First-principles data

GGA-PBE run on HfTiN₂ (P4/mmm, no. 123) finished: unit-cell volume = 42.71 Å³, number of formula units Z = 1
r²SCAN run on AgInSeTe (I2₁2₁2₁, no. 24) finished: volume of the conventional unit cell = 495.5 Å³, number of formula units Z = 4
r2SCAN+rVV10 run on C₆H₆AsBrO₃ (P2₁/c, no. 14) finished: volume of the unit cell = 762.3 Å³, number of formula units Z = 4
PBEsol+U run on CdCuF₄ (I4/mcm, no. 140) finished: cell volume V = 291.5 Å³, number of atoms in the cell = 24